Calculated properties

Within r2SCAN, rhombohedral Sc4Ni3Pt (space group R-3m) is found to have a bulk modulus of 124 GPa.
In the lab, Tm (hcp, P63/mmc) shows a bulk modulus of 44.5 GPa (300 K, adiabatic). Tm (space group Fm-3m) was studied in r2SCAN, where its bulk modulus equals 41 GPa.
tetragonal TaTiMo3 (space group I4mm) was studied in PBEsol, where its bulk modulus equals 224 GPa.
monoclinic In2Al4Se3S3 (space group Cm) was studied in PET-OMat-S+D3(BJ) (machine-learned potential), where its bulk modulus equals 23 GPa.
Within r2SCAN, orthorhombic SnSiP3 (space group Pnma) is found to have a bulk modulus of 63 GPa.
tetragonal HfVH4 (space group P4/mmm) was studied in r2SCAN, where its bulk modulus equals 139 GPa.
cubic Li2CuSb (space group F-43m) was studied in r2SCAN+rVV10, where its bulk modulus equals 59 GPa.
Within r2SCAN, monoclinic CoRuAs4 (space group P2/m) is found to have a bulk modulus of 149 GPa.
tetragonal ZrCuSn2 (space group P4/nmm) was studied in r2SCAN, where its bulk modulus equals 101 GPa.
triclinic Na2Cu2Si4O11·2H2O (space group P-1) was studied in r2SCAN+rVV10, where its bulk modulus equals 76 GPa.
PuV2O7 (space group Pa-3) was studied in r2SCAN, where its bulk modulus equals 69 GPa.
Within r2SCAN, rhombohedral Tl2Sr(SeO4)2 (space group R-3m) is found to have a bulk modulus of 37 GPa.
Within r2SCAN, monoclinic Ca2Cu3Si (space group Cm) is found to have a bulk modulus of 64 GPa.
henmilite (Ca2Cu[B(OH)4]2(OH)4) (space group P-1) was studied in r2SCAN+rVV10, where its bulk modulus equals 48 GPa.
tetragonal LaCo2B2 (space group I4/mmm) was studied in r2SCAN, where its bulk modulus equals 144 GPa.
Within PET-OMat-S (machine-learned potential), ScRhNiCd (space group F-43m) is found to have a bulk modulus of 125 GPa.
tetragonal SrLa2Fe2O7 (space group I4mm) was studied in r2SCAN+U, where its bulk modulus equals 161 GPa.
cubic Rb2Pt (space group Fm-3m) was studied in LDA, where its bulk modulus equals 19 GPa.
Within r2SCAN, Heusler Rh2MnAl is found to have a bulk modulus of 198 GPa.
Within r2SCAN+U, TbCu3Fe4O12 (space group Im-3) is found to have a bulk modulus of 212 GPa.
triclinic Rb2GeBr3Cl2I (space group P1) was studied in PBEsol, where its bulk modulus equals 12 GPa.
Within PBEsol, Sn2GeSiO8 (space group C2/m) is found to have a bulk modulus of 225 GPa.
Within r2SCAN, Ti5In2Sn (space group I4/mmm) is found to have a bulk modulus of 106 GPa.
Ca2Hg2SiGe (space group P-6m2) was studied in LDA, where its bulk modulus equals 57 GPa.
Ca2CuRh3O8 (space group Cm) was studied in r2SCAN, where its bulk modulus equals 126 GPa.
V2WCr (space group Immm) was studied in r2SCAN, where its bulk modulus equals 245 GPa.
Within r2SCAN, monoclinic La8NiSn2 (space group C2/m) is found to have a bulk modulus of 43 GPa.
V2Mn3Al (space group Cmmm) was studied in r2SCAN, where its bulk modulus equals 102 GPa.
Within r2SCAN, YFe3Si2 (space group P6/mmm) is found to have a bulk modulus of 138 GPa.
trigonal SnPtS4 (space group P3m1) was studied in rev-vdW-DF2, where its bulk modulus equals 43 GPa.
Within r2SCAN, hexagonal Sc3Cu2Zn3 (space group P-62m) is found to have a bulk modulus of 88 GPa.
Within r2SCAN, orthorhombic Mg6PtSn2 (space group Immm) is found to have a bulk modulus of 51 GPa.